We ran r2SCAN on tetragonal BaRu4Si4 (P42/n, no. 86) and found that its ΔE_hull is 96 meV/atom, its atomisation energy per atom is 5.70 eV per atom, its total density of states (TDOS) at E_F is 0.47 per eV per atom, its unrenormalized Sommerfeld coefficient γ_0 is 9.99 mJ/(mol K²) and its ρ_calc is 7.07 g cm⁻³.
When tetragonal PdAg2F (P4/mmm, no. 123) is calculated with r2SCAN, the ΔE_hull is 41 meV/atom, the atomisation energy per atom is 3.27 eV per atom, the total density of states (TDOS) at E_F is 0.22 per eV per atom, the unrenormalized Sommerfeld coefficient γ_0 is 2.08 mJ/(mol K²) and the ρ_calc is 9.71 g cm⁻³.